Simulation summary

| Crystal | Method | Remark | n-type Schottky barrier height [eV] | p-type Schottky barrier height [eV] |
|---|---|---|---|---|
| VSi$_{2}$/α-Ga$_{2}$O$_{3}$(0001) | r²SCAN with HSE06 band edges | this method failed its lab check | 0.05 | 4.58 |
| PtCoO2 on H-terminated diamond(001) | r²SCAN with HSE06 band edges | this method failed its lab check | 4.89 | 0.40 |